First-principles data

Ti5Ru4Pd [P4/mmm, No. 123] | r²SCAN | conventional cell volume: 146.4 Å³ | number of atoms in the cell: 10 | volume per atom: 14.64 Å³
BiSeBr [Pnma, No. 62] | r2SCAN+rVV10 | cell volume V (Z = 4): 357.5 Å³ | volume per atom: 29.79 Å³
Ga4NP2Sb [Pmm2, No. 25] | rev-vdW-DF2 | unit cell volume (Z = 1): 159.1 Å³
W11Al4 [P4_2/mnm, No. 136] | r²SCAN | unit cell volume: 461.4 Å³ | number of atoms in the cell: 30